DFT results

With PBEsol, we obtain for InTe (I4/mcm) a volume of the unit cell (16 atoms) of 486.3 Å³ and a volume per atom of 30.40 Å³.
Calculations on orthorhombic YInO3 with r2SCAN-L yield a volume of the unit cell of 260.5 Å³ and a number of formula units Z of 4.